Computed values

orthorhombic BaCoO5Yb2 (space group Pnma)
functional: r2SCAN+U
EFG Vzz (Ba): 9.97 ×10²¹ V/m²
asymmetry parameter of the electric field gradient at Ba: 0.24
Ba quadrupolar coupling constant CQ (absolute value): 56.9 MHz
position of the highest-frequency peak in the barium NQR spectrum: 28.7 MHz
EFG Vzz (Co): -8.52 ×10²¹ V/m²
asymmetry parameter of the electric field gradient at Co: 0.69

hexagonal Cu6GeS8Ta (space group P6_3mc)
functional: DFT-r2SCAN
EFG Vzz (Ge): -0.29 ×10²¹ V/m²
asymmetry parameter of the electric field gradient at Ge: 0.00
Ge quadrupolar coupling constant CQ (absolute value): 1.35 MHz
position of the highest-frequency peak in the germanium NQR spectrum: 0.225 MHz
EFG Vzz (Ta): 1.16 ×10²¹ V/m²
asymmetry parameter of the electric field gradient at Ta: 0.00

orthorhombic CoFe3 (space group Cmme)
functional: DFT-r2SCAN
EFG Vzz (Co): -1.25 ×10²¹ V/m²
asymmetry parameter of the electric field gradient at Co: 0.23
Co quadrupolar coupling constant CQ (absolute value): 12.7 MHz
position of the highest-frequency peak in the cobalt NQR spectrum: 2.70 MHz

monoclinic S2TeV (space group P2/m)
functional: r2SCAN+rVV10
EFG Vzz (Te): -52.6 ×10²¹ V/m²
asymmetry parameter of the electric field gradient at Te: 0.32

hexagonal Ir6NbW (space group P-6m2)
functional: DFT-r2SCAN
EFG Vzz (Nb): -3.43 ×10²¹ V/m²
asymmetry parameter of the electric field gradient at Nb: 0.00
Nb quadrupolar coupling constant CQ (absolute value): 26.5 MHz
position of the highest-frequency peak in the niobium NQR spectrum: 4.42 MHz
EFG Vzz (W): -6.05 ×10²¹ V/m²
asymmetry parameter of the electric field gradient at W: 0.00

WMoMn4 (space group F-43m)
functional: DFT-r2SCAN
EFG Vzz (Mn): 0.96 ×10²¹ V/m²
asymmetry parameter of the electric field gradient at Mn: 0.76
Mn quadrupolar coupling constant CQ (absolute value): 7.70 MHz
position of the highest-frequency peak in the manganese NQR spectrum: 2.12 MHz

tetragonal GaHf3Mn2 (space group P4/mmm)
functional: DFT-r2SCAN
EFG Vzz (Mn): 2.70 ×10²¹ V/m²
asymmetry parameter of the electric field gradient at Mn: 0.00
Mn quadrupolar coupling constant CQ (absolute value): 21.5 MHz
position of the highest-frequency peak in the manganese NQR spectrum: 6.46 MHz
EFG Vzz (Ga): -2.35 ×10²¹ V/m²
asymmetry parameter of the electric field gradient at Ga: 0.00

ZrRhSn (space group P-62m)
functional: DFT-r2SCAN
EFG Vzz (Zr): -2.95 ×10²¹ V/m²
asymmetry parameter of the electric field gradient at Zr: 0.86
Zr quadrupolar coupling constant CQ (absolute value): 12.6 MHz
position of the highest-frequency peak in the zirconium NQR spectrum: 3.40 MHz
EFG Vzz (Sn): -4.87 ×10²¹ V/m²
asymmetry parameter of the electric field gradient at Sn: 0.36